When ordered Hf₀.₇₅Zr₀.₂₅S₂ in R-3m ([1-100] axis strained by +3.6%, remaining dimensions unchanged) is calculated with GLLB-SC, the electron effective mass m* is 0.57 m0. When W₂O₂I₅Br₃ in P1 is calculated with MVS, the electron effective mass m* is 0.50 m0. When RbNaTlF3 in P21/m is calculated with r²SCAN, the electron effective mass m* is 0.61 m0. We ran r²SCAN on ZrTiO4 in Cmmm and found that its electron effective mass m* is 1.20 m0. When Ga₄HgAs₄S in R3m (under biaxial strain of +2.4% in the (10-10) plane) is calculated with r²SCAN (remark: doubtful: the gap is so narrow that the bands may be inverted), the electron effective mass m* is 0.03 m0. When VOF3 in P212121 is calculated with r²SCAN+rVV10, the electron effective mass m* is 21.00 m0. When Nb₄LaNaO₁₂ in I4/mmm is calculated with r²SCAN, the electron effective mass m* is 0.48 m0. When Cd₂NaCsP₂ in P4mm is calculated with r²SCAN, the electron effective mass m* is 0.13 m0. When scheelite-type BaMoO4 in I41/a (-1.5% uniaxial strain along [100]) is calculated with r²SCAN (remark: doubtful), the electron effective mass m* is 2.53 m0. When InSeO₃F in P2₁/m is calculated with mBEEF, the electron effective mass m* is 0.57 m0. We ran r²SCAN on CuGdO₃ in Pnma and found that its electron effective mass m* is 1.50 m0. We ran r²SCAN+rVV10 on CdHg₂S₃ in Cc and found that its electron effective mass m* is 0.06 m0.